Computed values

Formula; Symmetry; Functional; Result
LiZnPO4; I-4; MACE-MPA-0 (machine-learned potential); unit cell volume (Z = 2) 174.4 Å³
Sc5RhGe3; P63/mcm; PBE; volume of the conventional unit cell (Z = 2) 351.5 Å³
rhombohedral SbI3; R-3; HSE06; unit-cell volume (hexagonal axes, Z = 6) 1218 Å³
Ca2Zn3; Cmcm; r2SCAN; "unit-cell volume 468.6 Å³; number of formula units Z 4"
BaLaPSe; R3m; HSE06; volume of the unit cell (hexagonal axes, Z = 3) 381.8 Å³
YSc5Al6; Immm; r2SCAN; volume of the conventional unit cell (Z = 2) 475.7 Å³
double perovskite Ba2MnMoO6; Fm-3m; r2SCAN+U; unit cell volume (40 atoms) 551.6 Å³
Sc2Pt2Ni2ZnIn; P-4m2; HSE06; "cell volume 125.7 Å³; number of atoms in the cell 8"
CsSiSe3; P-1; PBEsol; unit-cell volume (Z = 2) 315.7 Å³
CeB2C; R-3m; r2SCAN; "volume of the conventional unit cell (hexagonal axes) 428.8 Å³; number of atoms in the cell 36; volume per atom 11.91 Å³"
Mg2Hg2S3Te; Cmmm; MS-PBEl; "unit cell volume 349.9 Å³; number of formula units Z 2"
LaAg3SnO5; P21; r2SCAN+rVV10; "volume of the unit cell (Z = 2) 314.8 Å³; volume per atom 15.74 Å³"
Ca2Ni3CuSiGe; P3m1; PBEsol; volume of the unit cell (8 atoms) 136.2 Å³
Y3N2; R-3m; r2SCAN+D4; unit cell volume (hexagonal axes, Z = 3) 275.4 Å³
Cs2TiF6; P-3m1; LDA; unit cell volume (Z = 1) 150.5 Å³
LiGaAl2O5; Ima2; r2SCAN; cell volume (36 atoms) 375.1 Å³